Q: What does rVV10 give for a two-dimensional crystal of GaSF (Pnnm) (1L)?
A: The harmonic average of the effective mass of holes over crystal directions is 0.726 m₀.

Task: estimate the r²SCAN result for AuZn5 (Cm).
Answer: worst-axis ρ0λ 12.1 ×10⁻¹⁶ Ω m²

Q: What does SCAN give for MgCo2Zn3Sn2 (P3m1)?
A: The DOS within ~0.4 eV of EF is 0.471 states/eV per atom.

Task: estimate the r2SCAN+rVV10 result for SrBiCuSe3 (P2_1/m) (evaluated at temperature T = 300 K).
Answer: heat-carrier mean free path (median) 19 nm, median group velocity of heat-carrying phonons 1.7 km/s and median phonon lifetime (heat-carrying modes) 10 ps

Task: estimate the r²SCAN result for HfZr2Ru5B2 (P4/mbm).
Answer: n(B 2p) per atom summed over filled states 2.4 and occupied B 2p band centre relative to EF -3.91 eV

Q: What does r2SCAN+rVV10 give for ScAl3(100) grown on Ti3AlN(100)?
A: The separation work is 3.67 J m⁻², the shortest interfacial contact distance is 2.82 angstrom and the contact potential difference Φ(ScAl3) − Φ(Ti3AlN) is 0.31 eV.

Q: What does r²SCAN give for tau-Ta2Ni21B6?
A: The one-dimensional rms displacement of Ta atoms at 298 K is 0.065 angstrom, the one-dimensional rms displacement of Ni atoms at 298 K is 0.065 angstrom and the one-dimensional rms displacement of B atoms at 298 K is 0.072 angstrom.

Task: estimate the r²SCAN result for SrMnAsF (P4/nmm) (evaluated at temperature T = 600 K).
Answer: size of cubic forces relative to harmonic forces in per cent for classical thermal motion 29, four-phonon share of heat-carrying phonon scattering in per cent 13 and percentage contribution of tunneling to thermal conductivity 5

Task: estimate the r²SCAN result for Ti2CoCu (P4/mmm).
Answer: elastic constant C11 221 GPa, elastic constant C12 102 GPa, elastic constant C13 125 GPa, elastic constant C33 207 GPa, elastic constant C44 82.6 GPa and elastic constant C66 90.0 GPa

Q: What does r2SCAN+SOC give for NbMo2 (Cmme)?
A: The V/N is 16.4 A^3/atom.

Task: estimate the PBEsol against the same mixture relaxed again result for Cu11CoIn4S16 (P-4m2) (compare: mixture).
Answer: ΔE vs. competing-phase mixture (PBEsol) 32 meV per atom

Q: What does r2SCAN + spin-orbit coupling give for free holes in CaBe2As2 (P-3m1) (remark: The undoped crystal's own electrons and holes change the coefficient by 10 μV/K or more up to 10¹⁸ per cm³ at 900 K, and the second set's often at heavier doping and lower temperature too. Those values hang on the gap, and on giving electrons and holes the same relaxation time. r2SCAN usually makes a gap too narrow. HSE06 gives these bands a gap of 1.14 eV)?
A: The highest power factor normalised by the relaxation time at 300 K is 3.8 ×10¹⁰ W/(m K² s), the highest power factor normalised by the relaxation time at 600 K is 13 ×10¹⁰ W/(m K² s) and the highest power factor normalised by the relaxation time at 900 K is 25 ×10¹⁰ W/(m K² s).